Computed values

Cm2SiO4(CO3) (space group P-1) was studied in r²SCAN, where its total magnetization equals 0.00 μB per formula unit. tetragonal MgPd₈ (space group #139) was studied in r²SCAN+SOC, where its electronic DOS in a window of about ±0.2 eV centered on the Fermi energy equals 1.161 states/eV per atom. Within r²SCAN, rhombohedral Zr₂PdZn₁₆ (space group #160) is found to have a plasma energy of 3.77 eV, a root-mean-square Fermi velocity of 5.42 ×10⁵ m/s, a product of electrical resistivity ρ and carrier mean free path λ of 19.8 ×10⁻¹⁶ Ω m², a minimum unscreened plasma frequency of 3.71 eV, a maximum plasma energy ħω_p of 3.80 eV and a ρ × λ (best axis) of 19.1 ×10⁻¹⁶ Ω m². Ba4CaMn2O9 (space group P321) was studied in r²SCAN+U, where its average volume of barium atoms by Bader partitioning equals 23.3 Å^3, its average volume of calcium atoms by Bader partitioning equals 12.2 Å^3, its average volume of manganese atoms by Bader partitioning equals 6.7 Å^3 and its average volume of oxygen atoms by Bader partitioning equals 13.8 Å^3.